DFT results

r2SCAN run on AlZnCo4MoHf (space group P4/mmm, no. 123) finished: total magnetic moment = 0.00 μB/formula unit
HSE06 run on Mn2Li2NiO6 (space group R3, no. 146) (remark: another spin order may be lower) finished: total magnetic moment = 2.00 μB/formula unit
r2SCAN run on Sr4O3 (space group Cmmm, no. 65) finished: total magnetic moment = 0.00 μB/formula unit
r2SCAN run on TaScO4 (space group Pnc2, no. 30) finished: total magnetic moment = 0.00 μB/formula unit
r2SCAN run on CuFeGe4 (space group I4/mcm, no. 140) finished: total magnetic moment = 0.00 μB/formula unit
r2SCAN run on NiLiN (space group P4/mmm, no. 123) finished: total magnetic moment = 0.00 μB/formula unit
r2SCAN run on Sr3Nb4O12 (space group Pnma) finished: total magnetic moment = 0.00 μB/formula unit
r²SCAN+D4 run on Sb3Te4 (space group R-3m) finished: total magnetic moment = 0.00 μB/formula unit
r2SCAN run on CuRhSm2 (space group P2_1/m, no. 11) (remark: 4f moments left out) finished: total magnetic moment = 0.00 μB/formula unit
r2SCAN run on Tl2SnCl6 (space group Fm-3m) finished: total magnetic moment = 0.00 μB/formula unit
r²SCAN+rVV10 run on Co2AsTe2 (space group P6_3/mmc, no. 194) finished: total magnetic moment = 0.00 μB/formula unit
PBEsol run on RuPd3Co4 (space group Immm, no. 71) (remark: another spin order may be lower) finished: total magnetic moment = 8.84 μB/formula unit